Simulation summary

crystal  space group  functional  ρλ figure of merit for basal-plane transport [10⁻¹⁶ Ω m²]  bulk resistivity × MFP, c direction [10⁻¹⁶ Ω m²]
Pt  R$\bar{3}$m  DFT (PBEsol)  3.808  5.812